Computed values

## BaPbF$_{2}$Cl$_{2}$ (space group R-3m, No. 166)
PBE results
unit cell volume (hexagonal axes, 18 atoms): 485.2 Å³

## InGaSe2 (space group C2/m)
r2SCAN+D3(BJ) results
unit cell volume: 868.8 Å³
number of formula units Z: 8
volume per atom: 27.15 Å³

## L21 Rh$_{2}$MnSn
rev-vdW-DF2 results
unit cell volume: 243.2 Å³
number of formula units Z: 4

## Zr$_{2}$Ag$_{3}$ (space group I4/mmm, No. 139)
PBEsol results
unit cell volume (10 atoms): 188.2 Å³
volume per atom: 18.82 Å³